Simulation summary

At the r2SCAN level, Al9 Ca2 Ni3 (space group Cmcm, orthorhombic) shows a Ca 3d partial density of states at the Fermi level per eV per Ca atom of 0.28, a Ni 3d partial density of states at the Fermi level per eV per Ni atom of 0.13 and an Al 3p partial density of states at the Fermi level per eV per Al atom of 0.13.
At the r²SCAN, against HSE06's band edges level, interstitial N in keutschite (AgCu2AsS4) shows a donor level below the CBM of 0.70 eV, an acceptor transition level relative to the valence band maximum of 1.07 eV and a depth of the deepest CTL from the closest band edge of 0.50 eV.
At the r2SCAN level, Cu2 Hf1 Zn10 (space group Fmmm, orthorhombic) shows a bulk elastic modulus of 116 GPa.
At the HSE06 level, B6 Ba1 Li3 Na1 O12 (space group R-3, rhombohedral) shows a calculated lowest direct bandgap of 7.16 eV and a calculated band gap including spin-orbit coupling of 7.16 eV.
At the r²SCAN+rVV10 level, Np2 Rb2 Te6 U1 (space group C2/m, monoclinic) shows a minimum uranium–tellurium bond distance d_min of 3.08 angstrom, a minimum neptunium–tellurium bond distance d_min of 3.13 angstrom and a minimum rubidium–tellurium bond distance d_min of 3.64 angstrom.
According to r2SCAN, cubic double perovskite Ba2ZnWO6 has a wavenumber of the lowest-lying optical phonon at the Brillouin zone centre (negative if imaginary) of 120.3 cm⁻¹, a mean clamped-ion dielectric constant of 4.566, a direction-averaged n(0) of 2.137 and a birefringence Δn (n_e − n_o) of 0.000.
At the HSE06 level, Ge3 Mo1 Si3 W2 (space group Amm2, orthorhombic) (remark: doubtful: it includes the strain energy of another functional's geometry) shows a formation energy from the elements of -0.20 eV per atom.
At the r²SCAN+rVV10 level, HgZn3Se4 (space group Pmn21) shows an electron effective mass for density of states calculations of 0.10 mₑ, an effective DOS N_c (T = 300 K) of 8.1e+17 cm⁻³, an energy offset of the second conduction band from the first of 0.95 eV, an effective mass of holes of 0.84 mₑ, a m*_DOS,h of 1.0 mₑ and an effective density of states in the valence band at room temperature of 2.6e+19 cm⁻³.